At the SevenNet-0 (machine-learned potential) level, Hf5ZrS2 [C2, no. 5] shows a unit cell volume of 331.4 Å³, a number of formula units Z of 2 and a volume per atom of 20.71 Å³. According to PBEsol, TaCuSn [P63/mmc, no. 194] has a unit cell volume of 99.29 Å³ and a number of formula units Z of 2.